DFT results

TiAgZnAl (#216) / rev-vdW-DF2 / density of states within about 0.2 eV of the Fermi level 0.738 states/eV per atom / mean Fermi velocity 2.594 10⁵ m/s
MgLa3Al2 (#123) / rev-vdW-DF2 / density of states within about 0.2 eV of the Fermi level 0.827 states/eV per atom
HfTi2In (P4/mmm) / TM / density of states within about 0.2 eV of the Fermi level 0.994 states/eV per atom
Ba2LaCoO6 (Fm-3m) / BEEF-vdW / density of states within about 0.2 eV of the Fermi level 0.603 states/eV per atom / spin polarisation near the Fermi level -98.97 % / largest spin moment on one atom 1.332 μB